Computed values

Be₃Cu₂Ni(101̄2) (P3̄m1), spin polarization neglected | r²SCAN | vacuum work function: 5.11 eV
BiMg₂N(112̄0) (R3̄m), t_film = 9.9 Å | HSE (remark: doubtful) | vacuum work function: 4.26 eV
CaPd2As2 (I4/mmm), (103) surface, ending in Pd over As | r²SCAN | vacuum work function: 4.05 eV
CaPtSi(101) (Pnma), top layer 2 Ca, then Pt | r²SCAN | vacuum work function: 2.59 eV
HfSc(112̄2) (P6̄m2) | r²SCAN | vacuum work function: 3.48 eV
Ga₂LaPdPt(201) (P4/nmm) | r²SCAN | vacuum work function: 3.61 eV
BiSe (R-3m), (0001) surface | r2SCAN+D4 | vacuum work function: 4.92 eV
InNb₅Ta₄(100) (P4/mmm), top layer Ta₄In, then 5 Nb | r²SCAN | vacuum work function: 3.54 eV
Nb₂O₃(011̄2) (R3̄c) | r²SCAN | vacuum work function: 3.40 eV
YScIrNi (F-43m), (110) surface, 4.6 Å film | HISS | vacuum work function: 3.01 eV
Hf₂InNb(100) (P4/mmm), top layer NbIn, then 2 Hf | r²SCAN | vacuum work function: 3.46 eV
rock-salt SbY(111), top layer a half-occupied layer of Y, then Sb | r2SCAN+rVV10 | vacuum work function: 2.31 eV
Y8SiTe4Se3 (R-3m), (10-11) surface, ending in half a plane of Y over 2 Y, SiTe2Se, 2 Y, 2 Y and Te2Se2 | r2SCAN+rVV10 | vacuum work function: 3.43 eV
La₃SiSn(311) (Cmmm) | r²SCAN | vacuum work function: 2.97 eV
SrPd3O4 (Pm-3n), (110) surface, ending in half a plane of SrO2 over Pd | r²SCAN | vacuum work function: 3.73 eV
Ni₄Zn(101) (I4/m), t_film = 8.9 Å | GGA-PBEsol | vacuum work function: 4.55 eV
C15 Laves phase BaPd2 (Fd-3m), (100) surface, ending in Ba over 2 Pd | r²SCAN | vacuum work function: 2.11 eV
PtSc₂(102) (Pnma) | r²SCAN | vacuum work function: 3.02 eV
B2 SeTh(110), t_film = 15.3 Å | GGA-PBEsol | vacuum work function: 2.68 eV
BaLiN(001) (P4₂/mmc) | r²SCAN | vacuum work function: 2.47 eV
BrLuO, Te_Br center in a sheet, dopant: Te, 25% | r²SCAN (remark: doubtful) | vacuum work function: 5.99 eV
Fe₂Ta(0001) (P6₃/mmc), top layer Ta, then Fe | r²SCAN | vacuum work function: 4.34 eV
AsSc₃Se₂(011̄5) (R3̄m) | r²SCAN | vacuum work function: 2.66 eV
Co₇Ni₃(100) (Amm2), top layer Co₄Ni, then Co₃Ni₂ | r²SCAN | vacuum work function: 4.52 eV
La2Ni2Zn3Al (Cm), (001) surface, ending in half a plane of Zn over Zn and La | r²SCAN | vacuum work function: 3.93 eV
BaCu₄P₂(110) (C2/m), t_film = 7.6 Å | r2SCAN+SOC | vacuum work function: 4.46 eV
Ga₃Ge₂Ni₃(101̄1) (R3̄m), spin polarization neglected | r²SCAN | vacuum work function: 4.66 eV
B2 YIr (Pm-3m), (111) surface, ending in half a plane of Ir over Y | r²SCAN | vacuum work function: 3.30 eV
PrMgPt (P-62m), (0001) surface, ending in Mg3Pt2 over Pr3Pt | r²SCAN | vacuum work function: 3.52 eV
Mo2RhNi (Pmmm), (110) surface, 6.6 Å film | GGA-PBEsol | vacuum work function: 5.06 eV
Ni₂PTe₂ (P6₃/mmc), 2D form, 3 monolayers | LDA (remark: doubtful) | vacuum work function: 4.63 eV
Mo₃Ta(101) (P4/nmm), t_film = 9.2 Å | SCAN+rVV10 | vacuum work function: 3.89 eV